Crystal & Space group & Method & Result \\
\hline
VInO4-V & - & r2SCAN+rVV10 & conventional cell volume 130.6 Å³; number of atoms in the cell 12 \\
Co2CaGe2 & I4/mmm & r²SCAN & conventional cell volume (10 atoms) 159.3 Å³ \\
Au2BaSi2 & Fmmm & GGA-PBEsol & volume of the unit cell 412.3 Å³; number of formula units Z 4 \\
Ag7Pd2 & P-62m & PET-OMAD-S (machine-learned potential) & unit cell volume 146.5 Å³; number of formula units Z 1; volume per atom 16.27 Å³ \\
MgV4O8F4 & P1 & r2SCAN+U & unit cell volume 210.8 Å³; number of formula units Z 1 \\
Bi3SbSeTe5 & Cm & PBE+D3(BJ) & cell volume (20 atoms) 647.0 Å³; volume per atom 32.35 Å³ \\
TlK2I3 & Immm & SOGGA & unit-cell volume (12 atoms) 503.8 Å³; volume per atom 41.98 Å³ \\
NbNiBa4O8 & Cmmm & SevenNet-0 (machine-learned potential) & conventional cell volume 459.9 Å³; number of atoms in the cell 28 \\
GaGd & Cmcm & r²SCAN & unit-cell volume (Z = 4) 195.2 Å³ \\
PdZnK4S4 & Pccm & r²SCAN & unit-cell volume (Z = 2) 514.6 Å³ \\
Nb2IrRh & P4/mmm & MS2 & cell volume (4 atoms) 62.22 Å³ \\
tetragonal RuNb & - & PBE+SOC & volume of the unit cell (2 atoms) 32.17 Å³ \\
AlScCO & P63mc & r2SCAN+rVV10 & cell volume V (8 atoms) 92.32 Å³ \\
Y2MnCo3 & R-3m & r²SCAN & conventional cell volume (hexagonal axes) 293.6 Å³; number of atoms in the cell 18 \\
MoWTa6 & I4/mmm & SevenNet-l3i5 (machine-learned potential) & volume of the unit cell 282.8 Å³; number of formula units Z 2; volume per atom 17.68 Å³ \\
Sr2Mg3Ga & R-3m & PET-OMat-S (machine-learned potential) & volume of the unit cell (hexagonal axes, 18 atoms) 523.1 Å³ \\